Calculated properties

r2SCAN meta-GGA gives Ti₆PdZn in Pm3̄ a net moment of 0.00 μB per atom.
r2SCAN meta-GGA gives Hf₃Zr₃CoAl₂ in P6̄2m a net moment of 0.05 μB per atom.
r2SCAN meta-GGA gives Ti₃PtN in R3̄c a net moment of 0.00 μB per atom.
r2SCAN meta-GGA gives MnFe₃PtB₄ in P4₂mc a net moment of 0.00 μB per atom.
r2SCAN meta-GGA gives RaThInP3 in Cmcm a net moment of 0.00 μB per atom.
r2SCAN+rVV10 predicts that Rb3Ce2CdS6 in C2/m has a net moment of 0.00 μB per atom.
r2SCAN meta-GGA gives Y₂MnIr₄Ga₃ in P4̄m2 a net moment of 0.00 μB per atom.
r2SCAN meta-GGA gives SrPdGa₂ in R3̄m a net moment of 0.15 μB per atom.
r2SCAN meta-GGA predicts that RbTaWO₆ in Pnma has a net moment of 0.00 μB per atom.
r2SCAN meta-GGA predicts that Cu₃VO₄ in C2/c has a net moment of 0.00 μB per atom.
r2SCAN meta-GGA predicts that SrFe₂S₄ in I4/m (cell parameters taken from BaFe₂S₄) has a net moment of 0.00 μB per atom.
r2SCAN+rVV10 predicts that K₅CoPoO₂ in P4/mmm has a net moment of 0.00 μB per atom.
r2SCAN+U gives CaLaAgFeO₆ in Pc a net moment of 0.00 μB per atom.
r2SCAN meta-GGA gives Zn₃Al₂Cr₁₂Se₂₄ in I4̄m2 a net moment of 0.88 μB per atom.
r2SCAN meta-GGA predicts that Gd₂Hf₂O₇ in C2/m has a net moment of 0.00 μB per atom.
r2SCAN meta-GGA gives Hf27P16 in Immm a net moment of 0.02 μB per atom.
r2SCAN+U predicts that V₂SiO₆ in P4₂/mnm has a net moment of 0.00 μB per atom.
GGA-PBEsol gives CrMnCu₆ in P4/mmm (remark: not the ground state) a net moment of 1.01 μB per atom.
GGA-PBEsol predicts that Ru₂IrRhCo₃ in Pm has a net moment of 0.74 μB per atom.
r2SCAN meta-GGA predicts that KAg₄Hg₃F₁₂ in Im3̄ has a net moment of 0.05 μB per atom.
r2SCAN+rVV10 predicts that Zn₃HfPN₅ in Cm has a net moment of 0.00 μB per atom.
r2SCAN+U gives Rb₂V₃F₈ in C2/m a net moment of 0.23 μB per atom.
r2SCAN meta-GGA predicts that K3Li2CdF9 in P-3m1 has a net moment of 0.13 μB per atom.
r2SCAN+U predicts that AgCo(SeO₃)₂ in Pna2₁ has a net moment of 0.00 μB per atom.
GGA-PBEsol gives o-Fe₇C₃ in Pnma a net moment of 1.10 μB per atom.
r2SCAN+rVV10 gives Ga₂TaSe₅ in P1 a net moment of 0.00 μB per atom.
MS-PBEl predicts that Ba₃Cr₂O₈ in R3̄m has a net moment of 0.15 μB per atom.
r2SCAN meta-GGA gives PaCoC in P4₂/mmc a net moment of 0.00 μB per atom.
r2SCAN meta-GGA gives Ti₅GaSb₃ in P6₃/mcm a net moment of 0.00 μB per atom.
r2SCAN meta-GGA predicts that V₂PdN in Pmmn has a net moment of 0.00 μB per atom.
r2SCAN meta-GGA predicts that NiPd₁₂In₃ in P4/mmm has a net moment of 0.00 μB per atom.
r2SCAN+rVV10 gives La₅Sn₂NTe in P4/mmm a net moment of 0.04 μB per atom.